{"formula": "double perovskite Ba2LuIrO6", "xc": "r2SCAN", "N(E_F) including spin-orbit coupling [per eV per atom]": 0.27}
{"formula": "Sr4Ir2Zn3", "sg": "C2/m", "xc": "r2SCAN", "N(E_F) including spin-orbit coupling [per eV per atom]": 0.52}
{"formula": "YIrZn11", "sg": "#12", "xc": "r2SCAN", "N(E_F) including spin-orbit coupling [per eV per atom]": 0.32, "spin-orbit-corrected cohesive energy E_coh [eV per atom]": 2.32}
{"formula": "Rb3Cr2US6", "sg": "#12", "xc": "r2SCAN", "N(E_F) including spin-orbit coupling [per eV per atom]": 0.14}
{"formula": "LaCu2Au10", "sg": "#69", "xc": "r2SCAN", "N(E_F) including spin-orbit coupling [per eV per atom]": 0.33}
{"formula": "BaPt4Ge12", "sg": "#204", "xc": "r2SCAN", "N(E_F) including spin-orbit coupling [per eV per atom]": 0.48}
{"formula": "Sr3In2Sn2", "sg": "#12", "xc": "r2SCAN", "N(E_F) including spin-orbit coupling [per eV per atom]": 0.35}
{"formula": "Th2BeC2", "sg": "I4/mmm", "xc": "r2SCAN", "N(E_F) including spin-orbit coupling [per eV per atom]": 0.53}
{"formula": "Cu3MgTe4", "sg": "P-43m", "xc": "r2SCAN", "N(E_F) including spin-orbit coupling [per eV per atom]": 0.60}
{"formula": "Au6ZnSb", "sg": "C2/m", "xc": "r2SCAN", "N(E_F) including spin-orbit coupling [per eV per atom]": 0.30}
{"formula": "AuSbO3", "sg": "C2/m", "xc": "r2SCAN", "N(E_F) including spin-orbit coupling [per eV per atom]": 0.04}
{"formula": "Ba6Au3P", "sg": "#14", "xc": "r2SCAN", "N(E_F) including spin-orbit coupling [per eV per atom]": 0.68}
{"formula": "La4Ni2Hg3", "sg": "#10", "xc": "r2SCAN", "N(E_F) including spin-orbit coupling [per eV per atom]": 0.69}
{"formula": "ordered Hf0.75Ti0.25Si", "sg": "#6", "xc": "r2SCAN", "N(E_F) including spin-orbit coupling [per eV per atom]": 0.20, "spin-orbit-corrected cohesive energy E_coh [eV per atom]": 5.99}
{"formula": "In5Pb3", "sg": "#123", "xc": "r2SCAN", "N(E_F) including spin-orbit coupling [per eV per atom]": 0.53}
{"formula": "Ti2Ta2Co", "sg": "#139", "xc": "r2SCAN", "N(E_F) including spin-orbit coupling [per eV per atom]": 1.05, "spin-orbit-corrected cohesive energy E_coh [eV per atom]": 5.88}
{"formula": "V2CrPt8", "sg": "#12", "xc": "r2SCAN", "N(E_F) including spin-orbit coupling [per eV per atom]": 0.85, "spin-orbit-corrected cohesive energy E_coh [eV per atom]": 5.34}
{"formula": "NaAcCu2Sb2", "sg": "#164", "xc": "r2SCAN+rVV10", "N(E_F) including spin-orbit coupling [per eV per atom]": 0.10}
{"formula": "Sr2RhPd3Sn4", "sg": "#115", "xc": "r2SCAN", "N(E_F) including spin-orbit coupling [per eV per atom]": 0.56}
{"formula": "Ca2Ag3Au", "sg": "Cm", "xc": "r2SCAN", "N(E_F) including spin-orbit coupling [per eV per atom]": 0.34}
{"formula": "CuPtTe4", "sg": "#10", "xc": "r2SCAN+rVV10", "N(E_F) including spin-orbit coupling [per eV per atom]": 0.51}
{"formula": "Sr6Ag2Au", "sg": "#14", "xc": "r2SCAN", "N(E_F) including spin-orbit coupling [per eV per atom]": 0.74}
{"formula": "ScZrRhIr", "sg": "#216", "xc": "r2SCAN", "N(E_F) including spin-orbit coupling [per eV per atom]": 0.64, "spin-orbit-corrected cohesive energy E_coh [eV per atom]": 6.30}
{"formula": "AgBiAuTe3", "sg": "#11", "xc": "r2SCAN+rVV10", "N(E_F) including spin-orbit coupling [per eV per atom]": 0.45}